{"compound": "trigonal SnMo3S5Se3", "space_group": "P3m1", "method": "GFN1-xTB (tight binding)", "remark": "doubtful: it relaxed to a cell whose proportions differ from the given one's by over 8%", "unit cell volume [Å³]": 218.3, "number of atoms in the cell": 12}
{"compound": "tetragonal MoNb7Ta4", "space_group": "I4/mmm", "method": "BEEF-vdW", "unit cell volume (Z = 2) [Å³]": 431.7, "volume per atom [Å³]": 17.99}
{"compound": "hexagonal Al2Ni4ZrHf", "space_group": "P-6m2", "method": "r2SCAN meta-GGA", "unit cell volume (8 atoms) [Å³]": 114.7}
{"compound": "hexagonal BiMg2", "space_group": "P6/mmm", "method": "DFT (PBE)", "unit cell volume [Å³]": 78.91, "number of atoms in the cell": 3}
{"compound": "tetragonal AlFeAc2O6", "space_group": "P4/mbm", "method": "r2SCAN+U", "unit cell volume (Z = 2) [Å³]": 242.2}
{"compound": "hexagonal NbZrHf2N4", "space_group": "P-6m2", "method": "TM", "unit cell volume [Å³]": 90.99, "number of atoms in the cell": 8}
{"compound": "trigonal Nb2TiCN2", "space_group": "P3m1", "method": "AM05", "unit cell volume [Å³]": 63.02, "number of formula units Z": 1}
{"compound": "monoclinic OsFeGd2B4", "space_group": "P21/m", "method": "r2SCAN meta-GGA", "unit cell volume [Å³]": 198.2, "number of atoms in the cell": 16}
{"compound": "Cd5HgTe6", "space_group": "P3m1", "method": "MACE-MPA-0 (machine-learned potential)", "unit cell volume [Å³]": 442.5, "number of atoms in the cell": 12}
{"compound": "C3H5AuFAs", "space_group": "P21/m", "method": "rVV10", "unit cell volume [Å³]": 220.8, "number of formula units Z": 2}
{"compound": "cubic ZrTiSrBaO6", "space_group": "F-43m", "method": "MACE-MPA-0 (machine-learned potential)", "unit cell volume (40 atoms) [Å³]": 553.7}
{"compound": "monoclinic AlGaSr2", "space_group": "P21/m", "method": "r2SCAN meta-GGA", "unit cell volume [Å³]": 260.1, "number of formula units Z": 2}
{"compound": "tetragonal AlBiO2Te", "space_group": "I4mm", "method": "r2SCAN meta-GGA", "unit cell volume [Å³]": 187.1, "number of atoms in the cell": 10}
{"compound": "monoclinic AuBiSe2", "space_group": "C2/m", "method": "r2SCAN+rVV10", "unit cell volume [Å³]": 192.2, "number of atoms in the cell": 8}
{"compound": "trigonal tin monocarbide", "space_group": "P3m1", "method": "DFT (PBE)", "unit cell volume (Z = 5) [Å³]": 164.4, "volume per atom [Å³]": 16.44}
{"compound": "tetragonal AlFe14Si", "space_group": "P4/mmm", "method": "r2SCAN meta-GGA", "unit cell volume [Å³]": 187.5, "number of atoms in the cell": 16}
{"compound": "P2SSe2", "space_group": "R-3m", "method": "HSE06+D3", "unit cell volume (hexagonal axes) [Å³]": 292.6, "number of formula units Z": 3}
{"compound": "monoclinic Cu2GeTe2S", "space_group": "Cc", "method": "r2SCAN+rVV10", "unit cell volume (24 atoms) [Å³]": 562.1}
{"compound": "HfSiC2", "space_group": "Pmm2", "method": "rev-vdW-DF2", "unit cell volume [Å³]": 49.78, "number of formula units Z": 1}
{"compound": "trigonal Mg2HgS2Te", "space_group": "P3m1", "method": "revTPSS", "unit cell volume (12 atoms) [Å³]": 325.5}
{"compound": "CaMnRhP2", "space_group": "I-4m2", "method": "r2SCAN+rVV10", "unit cell volume [Å³]": 151.8, "number of formula units Z": 2}
{"compound": "orthorhombic Pd4RhScH4", "space_group": "Cmmm", "method": "r2SCAN meta-GGA", "unit cell volume (20 atoms) [Å³]": 203.8}
{"compound": "hexagonal NbScN2", "space_group": "P63/mmc", "method": "DFT (PBE)", "unit cell volume [Å³]": 87.04, "number of atoms in the cell": 8, "volume per atom [Å³]": 10.88}
{"compound": "KIrSe2", "space_group": "R-3m", "method": "r2SCAN meta-GGA", "unit cell volume (hexagonal axes) [Å³]": 275.2, "number of atoms in the cell": 12}
{"compound": "orthorhombic NbLuBaO5", "space_group": "Amm2", "method": "HSE06 hybrid DFT", "unit cell volume [Å³]": 233.9, "number of atoms in the cell": 16}
{"compound": "tetragonal NiBa3O5", "space_group": "I4/mcm", "method": "r2SCAN meta-GGA", "unit cell volume (Z = 4) [Å³]": 612.7}
{"compound": "CsHg2VCl8", "space_group": "P-1", "method": "r2SCAN+rVV10", "unit cell volume [Å³]": 339.5, "number of atoms in the cell": 12}
{"compound": "Rb", "space_group": "I4/mmm", "method": "PBEsol+D3(BJ)", "unit cell volume (2 atoms) [Å³]": 157.5, "volume per atom [Å³]": 78.75}
{"compound": "antifluorite dipotassium telluride", "method": "r2SCAN meta-GGA", "unit cell volume (12 atoms) [Å³]": 546.4}
{"compound": "trigonal Zn6S2SeTe3", "space_group": "P3m1", "method": "Stillinger-Weber (force field)", "unit cell volume (Z = 1) [Å³]": 296.5}
{"compound": "CuCNSe", "space_group": "R3m", "method": "PET-OMat-S+D3(BJ) (machine-learned potential)", "unit cell volume (hexagonal axes) [Å³]": 231.2, "number of formula units Z": 3, "volume per atom [Å³]": 19.27}
{"compound": "rhombohedral In2Te", "space_group": "R-3m", "method": "r2SCAN+rVV10", "unit cell volume (hexagonal axes) [Å³]": 544.0, "number of formula units Z": 6}